Simulation summary

Ca2BiO2Br3 (Cmcm)
functional: PBE+D3
conventional cell volume (Z = 4): 755.2 Å³

Ba4P2S (Fd-3m)
functional: r2SCAN+rVV10
unit-cell volume: 2342 Å³
number of formula units Z: 8

Ga4Al4Te3SeS4 (P3m1)
functional: rev-vdW-DF2
volume of the unit cell: 408.9 Å³
number of atoms in the cell: 16
volume per atom: 25.55 Å³

rock-salt LaO (Fm-3m)
functional: PET-OMat-S (machine-learned potential)
conventional cell volume: 137.5 Å³
number of atoms in the cell: 8
volume per atom: 17.19 Å³

triclinic CrO<sub>12</sub>W<sub>3</sub> (P1)
functional: r2SCAN meta-GGA
volume of the conventional unit cell: 204.8 Å³
number of formula units Z: 1
volume per atom: 12.80 Å³

tetragonal Fe<sub>4</sub>Ni (I4/m)
functional: DFT (PBE)
cell volume (Z = 2): 116.7 Å³

As4SO7 (P-1)
functional: MACE-MPA-0+D3(BJ) (machine-learned potential)
volume of the unit cell: 412.6 Å³
number of formula units Z: 2
volume per atom: 17.19 Å³

orthorhombic C<sub>5</sub>H<sub>9</sub>NO<sub>2</sub> (P2<sub>1</sub>2<sub>1</sub>2<sub>1</sub>)
functional: r2SCAN+rVV10
volume of the conventional unit cell (68 atoms): 520.2 Å³
volume per atom: 7.650 Å³

Hf2MoCu (P4/mmm)
functional: r2SCAN+SOC
unit cell volume: 70.03 Å³
number of atoms in the cell: 4

Ag3Ge5As6 (I-43m)
functional: r2SCAN meta-GGA
unit-cell volume (Z = 4): 1234 Å³

orthorhombic O<sub>11</sub>P<sub>2</sub>Re<sub>2</sub> (Pnma)
functional: r2SCAN meta-GGA
unit-cell volume (Z = 4): 772.2 Å³
volume per atom: 12.87 Å³

trigonal Cd<sub>6</sub>SSe<sub>2</sub>Te<sub>3</sub> (P3m1)
functional: optB88-vdW
volume of the conventional unit cell (Z = 1): 390.2 Å³